crystal	symmetry	system	theory	remark	result
NbTiPb2O6	P4/mmm, #123	(001) in-plane biaxial strain of +1%	r²SCAN	-	lattice parameter a 4.042 Å; lattice parameter c 7.942 Å; crystal density 8.335 g/cm^3; average nearest-neighbour interatomic distance 2.145 Å; shortest bond length from Nb to its first coordination sphere 2.004 Å; d_max from Nb to its first coordination shell 2.021 Å
SnAlInF6	Cm, #8	valence-band holes	HSE06 + SOC	-	thermopower S with 1e+18 carriers/cm³ at room temperature 767 μV K⁻¹; thermopower S with 1e+19 carriers/cm³ at room temperature 569 μV K⁻¹; thermopower S with 1e+20 carriers/cm³ at room temperature 371 μV K⁻¹; thermopower S with 1e+21 carriers/cm³ at room temperature 176 μV K⁻¹
SnSrS2	P2_1/c, #14	-	r2SCAN+rVV10	-	C11 98.0 GPa; C12 12.1 GPa; C13 18.1 GPa; C22 69.3 GPa; C23 15.3 GPa; C33 98.7 GPa
amorphous B0.8Hf0.2O1.6 on 4H-SiC	-	-	r²SCAN	a learned potential made the glass	gate insulator density ρ_ins 3.179 g/cm^3; insulator's high-frequency relative permittivity ε∞ 2.366